| compound | symmetry | functional | unscreened Drude ħω_p [eV] | minimum unscreened ħω_p over polarizations [eV] | lowest plasmon energy ħω_pl [eV] | solar absorptivity of the opaque material [%] | fraction of daylight transmitted by a 10-nm-thick film [%] | hyperbolic bandwidth [eV] |
|---|---|---|---|---|---|---|---|---|
| La$_{2}$Zn$_{4}$GaSi$_{3}$ | P-4m2 | DFT (r2SCAN) | 4.06 | 2.49 | 14.10 | 41 | 18 | 0.00 |